[PET-MAD-S 1.6 (machine-learned potential)] TaHf2C3 [P-3m1]: conventional cell volume (Z = 1) = 71.85 Å³
[DFT (r2SCAN)] AlZnIrCa [Cmc21, orthorhombic]: cell volume (16 atoms) = 314.6 Å³, volume per atom = 19.66 Å³
[DFT (r2SCAN)] PtHfSi [F-43m, cubic]: conventional cell volume (Z = 4) = 222.8 Å³
[PET-OMat-S (machine-learned potential)] Ba2Ir3Pt [Cm]: cell volume = 509.9 Å³, number of formula units Z = 4
[DFT (r2SCAN)] LaY14Mg [Amm2]: unit cell volume = 1060 Å³, number of formula units Z = 2
[MACE-MPA-0 (machine-learned potential)] zinc blende magnesium telluride: volume of the unit cell (8 atoms) = 273.2 Å³
[DFT (r2SCAN)] hafnium disulfide [Pbcn, orthorhombic]: volume of the conventional unit cell = 263.9 Å³, number of atoms in the cell = 12
[DFT (PBEsol)] Ag12Sr2Ba [Fmmm, orthorhombic]: conventional cell volume = 1368 Å³, number of atoms in the cell = 60
[DFT (PBEsol)] Hg3CdSe3Te [Amm2, orthorhombic]: volume of the unit cell = 483.3 Å³, number of formula units Z = 2
[r2SCAN+rVV10] MnTiTe4 [C2/m, monoclinic]: cell volume V (12 atoms) = 326.6 Å³
[MACE-MPA-0 (machine-learned potential)] Co4N [Pm-3m]: unit cell volume (5 atoms) = 50.37 Å³
[DFT (PBEsol)] HgAgCuSiS4 [I-4, tetragonal]: volume of the unit cell = 322.8 Å³, number of formula units Z = 2
[SevenNet-0+D3(BJ) (machine-learned potential)] TeP2O6F2 [P-3, trigonal]: conventional cell volume = 162.0 Å³, number of atoms in the cell = 11, volume per atom = 14.73 Å³
[DFT (r2SCAN)] AlPd2Sr [Pmmn, orthorhombic]: unit cell volume (Z = 2) = 176.7 Å³, volume per atom = 22.09 Å³
[DFT (r2SCAN)] KAg9Zn2 [I41/amd]: cell volume = 916.8 Å³, number of atoms in the cell = 48
[DFT (r2SCAN)] TaMgTl3K8O3F12 [I4mm, tetragonal]: volume of the conventional unit cell (56 atoms) = 1001 Å³
[DFT (r2SCAN)] BeLiBN2 [Cccm, orthorhombic]: cell volume = 195.2 Å³, number of formula units Z = 4
[DFT (PBEsol)] Ag4Hg [Immm, orthorhombic]: cell volume = 174.3 Å³, number of atoms in the cell = 10
[r2SCAN+U+rVV10] CoBiGeO5 [P21/c, monoclinic]: cell volume (32 atoms) = 370.6 Å³, volume per atom = 11.58 Å³
[AM05] K3ScCl6 [Fm-3m]: unit cell volume = 1288 Å³, number of atoms in the cell = 40
[DFT (PBEsol)] CuUKS3 [Cmcm, orthorhombic]: volume of the conventional unit cell = 543.4 Å³, number of formula units Z = 4
[SevenNet-0 (machine-learned potential)] stannite-type FeCu2GeS4 (remark: not the ground state): cell volume V = 300.0 Å³, number of formula units Z = 2, volume per atom = 18.75 Å³
[rVV10] K2Zn(CN)4 [Fd-3m]: cell volume V = 1925 Å³, number of atoms in the cell = 88
[PET-OMat-S (machine-learned potential)] MoNaCl6 [R-3, rhombohedral]: cell volume V (hexagonal axes, 24 atoms) = 659.7 Å³, volume per atom = 27.49 Å³